Computed values

Compound, Symmetry, Functional, Result
CuRh5Al9, "R3, rhombohedral", SOGGA11, volume of the conventional unit cell (hexagonal axes) 700.1 Å³; number of atoms in the cell 45
MnIr3, "Pm-3m, cubic", DFT-LDA, unit cell volume 52.24 Å³; number of atoms in the cell 4
perovskite KCoF3, -, DFT-LDA, unit cell volume (5 atoms) 61.91 Å³
SiGe, R-3m, PET-OMat-S (machine-learned potential), "cell volume V (hexagonal axes, 12 atoms) 263.4 Å³; volume per atom 21.95 Å³"
FeMg2Al3Ga3, "P-62m, hexagonal", r2SCAN meta-GGA, volume of the conventional unit cell (Z = 1) 152.1 Å³
In2GaSb3, "C222, orthorhombic", MACE-MPA-0 (machine-learned potential), unit cell volume 813.1 Å³; number of atoms in the cell 24
Ag2Mn2TiSe6, "P-31m, trigonal", MACE-MPA-0 (machine-learned potential), volume of the conventional unit cell (11 atoms) 235.8 Å³
SbRh3, "Pm-3m, cubic", r2SCAN meta-GGA, volume of the conventional unit cell 60.63 Å³; number of atoms in the cell 4; volume per atom 15.16 Å³
V8Sn, "I4/mmm, tetragonal", DFT (PBEsol), unit cell volume (18 atoms) 249.8 Å³; volume per atom 13.88 Å³
GeSb2Se4, "I-4m2, tetragonal", DFT (PBE), cell volume V 378.9 Å³; number of atoms in the cell 14
CdZnW2O8, "P2, monoclinic", DFT (PBEsol), cell volume (12 atoms) 141.4 Å³
Na5Ti2F13, "C2/m, monoclinic", r2SCAN meta-GGA, volume of the unit cell 485.6 Å³; number of formula units Z 2; volume per atom 12.14 Å³
pyrite-type PbO2, -, DFT (PBEsol), volume of the conventional unit cell 155.4 Å³; number of atoms in the cell 12; volume per atom 12.95 Å³
C4H12N6, "P2_1/c, monoclinic", r2SCAN+rVV10, cell volume V (Z = 2) 326.5 Å³; volume per atom 7.420 Å³
Zr3C2, "R-3m, rhombohedral", r2SCAN meta-GGA, conventional cell volume (hexagonal axes) 236.0 Å³; number of formula units Z 3
Li3AgCl4, "I-42m, tetragonal", PBEsol+D3, cell volume V (16 atoms) 334.2 Å³; volume per atom 20.89 Å³
Sc3GaO6, "R3, rhombohedral", DFT (PBE), "volume of the unit cell (hexagonal axes, Z = 3) 344.8 Å³"
VTe2, "Pa-3, cubic", r2SCAN+rVV10, unit-cell volume 309.4 Å³; number of atoms in the cell 12
WB4, Immm, DFT (PBEsol), unit cell volume (10 atoms) 84.65 Å³
InSe, "I4/mcm, tetragonal", PET-OMAD-S (machine-learned potential), cell volume (Z = 8) 422.8 Å³; volume per atom 26.42 Å³
MnFe3Co, "Cm, monoclinic", MEAM (force field), unit-cell volume 116.4 Å³; number of formula units Z 2
Sr2ZrTiO6, "I4/m, tetragonal", MACE-MPA-0+D3(BJ) (machine-learned potential), unit cell volume 261.2 Å³; number of formula units Z 2
In4SbAs3, "Pm-3m, cubic", DFT-LDA, cell volume 187.4 Å³; number of formula units Z 1
SbTe, "Imm2, orthorhombic", r2SCAN+rVV10, volume of the unit cell 269.4 Å³; number of formula units Z 4; volume per atom 33.67 Å³